Simulation summary

Calculations on Y2MgCu2 (space group P4/mbm) with DFT-r2SCAN yield a rms displacement along one axis at 298 K (Y) of 0.110 Å, a rms displacement along one axis at 298 K (Mg) of 0.120 Å and a rms displacement along one axis at 298 K (Cu) of 0.117 Å.
With r2SCAN+rVV10, we obtain for CuVO(SeO3)2 (space group P21/c) a rms displacement along one axis at 298 K (Cu) of 0.103 Å, a rms displacement along one axis at 298 K (V) of 0.083 Å, a rms displacement along one axis at 298 K (Se) of 0.085 Å and a rms displacement along one axis at 298 K (O) of 0.106 Å.
With r2SCAN+rVV10, we obtain for RbPrTe4 (space group P4/nbm) a rms displacement along one axis at 298 K (Rb) of 0.157 Å, a rms displacement along one axis at 298 K (Pr) of 0.113 Å and a rms displacement along one axis at 298 K (Te) of 0.124 Å.
With r2SCAN+rVV10, we obtain for Ge4Se3S (space group P-1) a rms displacement along one axis at 298 K (Ge) of 0.122 Å, a rms displacement along one axis at 298 K (Se) of 0.114 Å and a rms displacement along one axis at 298 K (S) of 0.118 Å.
With DFT-r2SCAN, we obtain for Mg2Pb (space group Fm-3m) a rms displacement along one axis at 298 K (Mg) of 0.119 Å and a rms displacement along one axis at 298 K (Pb) of 0.102 Å.
With DFT-r2SCAN, we obtain for RaAl4S7 (space group Pmn21) a rms displacement along one axis at 298 K (Ra) of 0.144 Å, a rms displacement along one axis at 298 K (Al) of 0.098 Å and a rms displacement along one axis at 298 K (S) of 0.107 Å.
Calculations on Cs3NbSe4 (space group Pnma) with r2SCAN+rVV10 yield a rms displacement along one axis at 298 K (Cs) of 0.184 Å, a rms displacement along one axis at 298 K (Nb) of 0.138 Å and a rms displacement along one axis at 298 K (Se) of 0.174 Å.
Calculations on SnO (space group Pmn21) with r2SCAN+rVV10 yield a rms displacement along one axis at 298 K (Sn) of 0.117 Å and a rms displacement along one axis at 298 K (O) of 0.124 Å.